Calculated properties

With HSE06+SOC, we obtain for electrons in LaBN2 (P-1) a S at carrier concentration 1e+18 cm⁻³ and T = 300 K of -575 μV/K, a S at carrier concentration 1e+19 cm⁻³ and T = 300 K of -378 μV/K, a S at carrier concentration 1e+20 cm⁻³ and T = 300 K of -191 μV/K and a S at carrier concentration 1e+21 cm⁻³ and T = 300 K of -60 μV/K.
Calculations on p-type carriers in beta-zinc pyrophosphate with r2SCAN+SOC yield a S at carrier concentration 1e+18 cm⁻³ and T = 300 K of 567 μV/K, a S at carrier concentration 1e+19 cm⁻³ and T = 300 K of 369 μV/K, a S at carrier concentration 1e+20 cm⁻³ and T = 300 K of 181 μV/K and a S at carrier concentration 1e+21 cm⁻³ and T = 300 K of 50 μV/K.
Calculations on holes in Pb2TiO4 (Pnma) with r2SCAN+SOC yield a S at carrier concentration 1e+18 cm⁻³ and T = 300 K of 623 μV/K, a S at carrier concentration 1e+19 cm⁻³ and T = 300 K of 425 μV/K, a S at carrier concentration 1e+20 cm⁻³ and T = 300 K of 231 μV/K and a S at carrier concentration 1e+21 cm⁻³ and T = 300 K of 74 μV/K.
With r2SCAN+SOC, we obtain for p-type carriers in ordered GeTe0.5Se0.5 (No. 160) (remark: The undoped crystal's own electrons and holes change the coefficient by 10 μV/K or more up to 10¹⁸ per cm³ at 300 K, up to 10¹⁹ at 600 K and up to 10²⁰ at 900 K, and the second set's often at heavier doping and lower temperature too. Those values, of which some even have their sign reversed, hang on the gap, and on giving electrons and holes the same relaxation time. r2SCAN usually makes a gap too narrow. HSE06 gives these bands a gap of 0.30 eV) a S at carrier concentration 1e+18 cm⁻³ and T = 300 K of 109 μV/K, a S at carrier concentration 1e+19 cm⁻³ and T = 300 K of 235 μV/K, a S at carrier concentration 1e+20 cm⁻³ and T = 300 K of 70 μV/K and a S at carrier concentration 1e+21 cm⁻³ and T = 300 K of 24 μV/K.
With HSE06+SOC, we obtain for n-type conduction in potassium tetrabromoplatinate(II) (K2PtBr4) (No. 123) a S at carrier concentration 1e+18 cm⁻³ and T = 300 K of -497 μV/K, a S at carrier concentration 1e+19 cm⁻³ and T = 300 K of -302 μV/K, a S at carrier concentration 1e+20 cm⁻³ and T = 300 K of -128 μV/K and a S at carrier concentration 1e+21 cm⁻³ and T = 300 K of -34 μV/K.
With r2SCAN+SOC, we obtain for n-type conduction in TiRb3F7 (No. 127) (remark: The electrons are so heavy that they may hop rather than move in bands, which the calculation assumes) a S at carrier concentration 1e+18 cm⁻³ and T = 300 K of -856 μV/K, a S at carrier concentration 1e+19 cm⁻³ and T = 300 K of -658 μV/K, a S at carrier concentration 1e+20 cm⁻³ and T = 300 K of -459 μV/K and a S at carrier concentration 1e+21 cm⁻³ and T = 300 K of -260 μV/K.
With HSE06+SOC, we obtain for electrons in AgMgInF6 (P42nm) a S at carrier concentration 1e+18 cm⁻³ and T = 300 K of -410 μV/K, a S at carrier concentration 1e+19 cm⁻³ and T = 300 K of -219 μV/K and a S at carrier concentration 1e+20 cm⁻³ and T = 300 K of -71 μV/K.
With r2SCAN+SOC, we obtain for n-type conduction in Sn2MgO5 (No. 63) a S at carrier concentration 1e+18 cm⁻³ and T = 300 K of -338 μV/K, a S at carrier concentration 1e+19 cm⁻³ and T = 300 K of -156 μV/K and a S at carrier concentration 1e+20 cm⁻³ and T = 300 K of -43 μV/K.